First-principles data

GGA-PBE run on F7 Hf1 Tb1 (space group Imma) (remark: 4f moments left out) finished: total magnetic moment per atom = 0.00 Bohr magnetons per atom
r²SCAN run on B2 Fe2 V1 (space group Amm2) (remark: the magnetic order is undecided) finished: total magnetic moment per atom = 0.00 Bohr magnetons per atom